[r2SCAN with HSE06 band edges] ZrGa2–N-terminated diamond(110) interface (remark: this method failed its lab check): n-type Schottky barrier height = 2.90 eV, p-type Schottky barrier height = 2.40 eV
[r2SCAN meta-GGA] intermetallic La3Au4Al2 (space group C2/m, No. 12): mean Bader atomic volume of lanthanum = 22.3 Å3, mean Bader atomic volume of gold = 30.9 Å3, mean Bader atomic volume of aluminum = 11.8 Å3
[HSE06 hybrid DFT] K2Pt(NO2)3Cl3 (space group P2_1/m, No. 11): electronic dielectric constant = 2.88, RI = 1.70, birefringence Δn = 0.079, below-bandgap Fresnel reflectance = 0.067, electronic dipole polarizability = 24.7 Å³ per formula unit [experiment: K2Pt(NO2)3Cl3 (phase not stated): refractive index = 1.74 (single crystal, least principal value, isomer with all NO2 trans to Cl)]
[r2SCAN meta-GGA] rubidium silver europium fluoride Rb2AgEuF6 (space group P-1, No. 2): per-atom electron population of the occupied Rb(4p) states = 6.0, VBM-referenced center of mass of the occupied Rb 4p partial DOS = -9.74 eV, per-atom electron population of the occupied Ag(4d) states = 9.9, VBM-referenced center of mass of the occupied Ag 4d partial DOS = -1.01 eV, per-atom electron population of the occupied Eu(5d) states = 1.0, VBM-referenced center of mass of the occupied Eu 5d partial DOS = -4.24 eV